DFT results

Br₂FLa (P6₃/mmc) was studied in r²SCAN+rVV10 shifted to the HSE06 gap, where its threshold energy for direct absorption of 1 per micrometer equals 4.98 eV, its calculated optical absorption onset relative to E_g equals 0.05 eV, its threshold energy for direct absorption of 10 per micrometer equals 5.28 eV, its direct contribution to the absorption coefficient at 589 nm equals 0.00 per μm and its ideal solar cell efficiency for a 0.5 μm thick absorber with direct absorption only equals 0.0 %.